Calculated properties

Y3InS in Pm-3m
functional: optB86b-vdW
cell volume: 134.7 Å³
number of atoms in the cell: 5

NdOAt in P4/nmm
functional: r²SCAN+D3(BJ)
cell volume (6 atoms): 158.7 Å³

AuSnSb in Pmn2$_1$
functional: DFT (r2SCAN)
cell volume: 154.9 Å³
number of atoms in the cell: 6

Al$_2$TaNbO$_8$ in Immm
functional: DFT (LDA)
cell volume: 241.6 Å³
number of formula units Z: 2